Task: estimate the DFT (r2SCAN) result for AlRhZrO5 in Pc.
Answer: ρ_calc 6.19 g/cm^3 and atomization energy per atom 6.29 eV atom⁻¹

Task: estimate the DFT (r2SCAN) result for SScSe in P21.
Answer: ρ_calc 4.13 g/cm^3

Q: What does r2SCAN+rVV10 give for Ag2GeMgSe4 in P-42m?
A: The ρ_calc is 5.13 g/cm^3, the energy above the lowest-energy combination of other phases is 62 meV per atom and the atomization energy per atom is 3.37 eV atom⁻¹.

Task: estimate the DFT (PBEsol) result for AgNi3Pd5 in I4mm.
Answer: ρ_calc 11.17 g/cm^3, energy above the lowest-energy combination of other phases 31 meV per atom and DOS at E_F 1.42 per eV per atom

Task: estimate the DFT (r2SCAN) result for AgCa2F8La in I4/mmm.
Answer: ρ_calc 4.53 g/cm^3, energy above the lowest-energy combination of other phases 38 meV per atom and atomization energy per atom 5.28 eV atom⁻¹

Task: estimate the DFT (r2SCAN) result for AlFe3Mn4 in Immm.
Answer: ρ_calc 6.63 g/cm^3, energy above the lowest-energy combination of other phases 60 meV per atom, atomization energy per atom 3.85 eV atom⁻¹ and DOS at E_F 0.55 per eV per atom

Task: estimate the DFT (r2SCAN) result for BiGa2In9 in P4/mmm (remark: elastically unstable).
Answer: ρ_calc 7.46 g/cm^3

Q: What does DFT (r2SCAN) give for Al8La7O24Sc in Pm-3m?
A: The ρ_calc is 6.28 g/cm^3.

Task: estimate the DFT (r2SCAN) result for CrCuTi2 in P4/mmm.
Answer: ρ_calc 6.06 g/cm^3

Q: What does DFT (PBEsol) give for BaF6NaNi in C2?
A: The ρ_calc is 3.949 g/cm^3, the mean NN distance is 1.986 Å, the a is 5.428 Å, the unit-cell edge length b is 9.688 Å, the unit cell dimension c is 5.327 Å and the interaxial angle β in the conventional cell is 90.70 deg.

Task: estimate the DFT (r2SCAN) result for ordered In0.75Ga0.25Se in Pm-3m.
Answer: ρ_calc 6.294 g/cm^3, mean NN distance 2.888 Å, a 5.775 Å, average distance between In and its 6 nearest neighbours 2.888 Å and average distance between Ga and its 6 nearest neighbours 2.888 Å

Q: What does r2SCAN+U give for O3WZn in Fddd?
A: The ρ_calc is 8.44 g/cm^3 and the energy above the lowest-energy combination of other phases is 126 meV per atom.

Q: What does r2SCAN+rVV10 give for amorphous Ta2O5-Al2O3-Nb2O5-HfO2 (19.8 mol% HfO2, 16.2 mol% Al2O3 and 14.4 mol% Nb2O5, balance Ta2O5) (remark: a learned potential made the glass)?
A: The density d is 6.59 g/cm^3.

Task: estimate the DFT (r2SCAN) result for AuNbRu in Pmma.
Answer: ρ_calc 13.18 g/cm^3, atomization energy per atom 5.55 eV atom⁻¹ and DOS at E_F 0.68 per eV per atom

Q: What does DFT (r2SCAN) give for LaTaCuSi in I41/amd?
A: The ρ_calc is 8.37 g/cm^3, the energy above the lowest-energy combination of other phases is 49 meV per atom, the atomization energy per atom is 5.59 eV atom⁻¹ and the DOS at E_F is 0.58 per eV per atom.

Q: What does r2SCAN+rVV10 give for amorphous La2O3-SiO2-Al2O3 (41.3 mol% SiO2 and 16.7 mol% Al2O3, balance La2O3) (remark: a learned potential made the glass)?
A: The density d is 4.90 g/cm^3.